DFT results

Pd3Cd2In2 in R-3m | r2SCAN | formation enthalpy: -0.5 eV per atom
Sc2SbBi in #194 | PBEsol | formation enthalpy: -0.9 eV per atom
BaGa2B2O7 in #63 | HSE06 | formation enthalpy: -2.5 eV per atom
Ta5Nb3Pt2 in Amm2 | HSE06 | formation enthalpy: -0.3 eV per atom
Ag2PbCdTe4 in I-4 | r²SCAN+rVV10 | formation enthalpy: -0.2 eV per atom
TaMo3 in #71 | r2SCAN | formation enthalpy: -0.1 eV per atom
La3Ir0.25Ta0.75O7 in #63, random solid solution | r2SCAN | formation enthalpy: -3.4 eV per atom
CNAS (Ca3Al3NbSi2O14) | HSE06 | formation enthalpy: -3.1 eV per atom